rutile O2V; DFT-LDA; total magnetic moment 0.92 μB/formula unit